Simulation summary

Within HSE06, migration of the calcium interstitial in zinc blende ZnTe (q = +2) is found to have a barrier to long-range migration in three dimensions of 1.39 eV.
Cr migration by the interstitial mechanism in SiC (4H, charge +1, unpaired electrons: 1) was studied in RPA+ on r2SCAN's orbitals (remark: If the spin changes on the way, to 3 unpaired electrons, the barrier in r2SCAN could be as low as 3.01 eV; If the spin changes on the way, to 3 unpaired electrons, the barrier in HSE06 could be as low as 3.01 eV; If the spin changes on the way, to 5 unpaired electrons, the barrier in r2SCAN in the smaller cell could be as low as 3.12 eV; this method missed its lab check), where its ΔE$_{m}$ for migration in the (0 0 1) plane equals 3.43 eV.
Within RPA+ on r2SCAN's orbitals, In migration by the interstitial mechanism in AlAs (zinc-blende, charge +3) is found to have an E$_{mig}$ for diffusion in three dimensions of 1.52 eV.
Within r2SCAN on a learned potential's paths, Mg migration by the vacancy mechanism in Mg3ZnO4 (Cm) (charge: 2, path: the easiest) is found to have a migration energy of 1.23 eV.
Migration of the nitrogen interstitial in ordered zinc blende Si$_{0.5}$Ge$_{0.5}$ (q = -1) was studied in RPA+ on r2SCAN's orbitals (remark: r2SCAN's gap at that k-point is only 0.42 eV in one structure, and the RPA is unsure at small gaps), where its E$_{mig}$ for diffusion in three dimensions equals 1.09 eV.
Within RPA+ on r2SCAN's orbitals, C migration by the interstitial mechanism in Sc2O3 (bixbyite, charge -2) (remark: this method missed its lab check) is found to have an E$_{mig}$ for diffusion in three dimensions of 1.73 eV.